Simulation summary

Within r2SCAN+rVV10, Cs2Sn2Se3 (P-1) is found to have a band centre from the valence band top (filled shells, Se 4p) of -1.93 eV.

Within r2SCAN, Ni2Ge3Si (Aem2) is found to have a lattice constant a of 5.655 Å, a lattice constant b of 10.76 Å, a lattice constant c of 5.654 Å, a density of 7.016 g/cm³ and a mean distance to the nearest neighbour of 2.436 Å.

Within r2SCAN, Ta2Mo (P4/mmm) is found to have a resistivity times mean free path along worst axis of 14.4 ×10⁻¹⁶ Ω m².

Cs2CeFe2O6 (R-3m) was studied in r2SCAN+U shifted to the HSE06 gap, where its refractive index at 589 nm (across c) equals 2.14 and its refractive index at 589 nm (along c) equals 1.89.

Within r2SCAN, Y3ZrCu4 (P4/mmm) is found to have a reflectance (450 nm) of 36 %, a reflectance (550 nm) of 42 %, a reflectance (633 nm) of 47 % and a reflectance (650 nm) of 49 %.

V6PtAl (Pm-3) was studied in LDA (remark: doubtful: it includes the strain energy of another functional's geometry), where its energy of formation equals -0.30 eV/atom.

SrHfF6 (P2_1/c) was studied in HSE06, where its calculated least direct gap equals 9.50 eV, its calculated band gap with spin-orbit coupling equals 9.48 eV and its calculated least direct gap with spin-orbit coupling equals 9.50 eV.

CsMn2O4 (Pmmn) was studied in r2SCAN+U shifted to the HSE06 gap, where its refractive index at long wavelengths equals 2.07, its electronic permittivity equals 4.27, its refractive index at 589 nm equals 2.16, its birefringence at long wavelengths equals 0.265, its birefringence at 589 nm equals 0.312 and its onset of direct absorption at 1 per μm equals 2.73 eV.